DFT results

Formula  Space group  Method  Average electron effective mass [mₑ]
rock-salt calcium sulfide  Fm-3m  PW91  0.42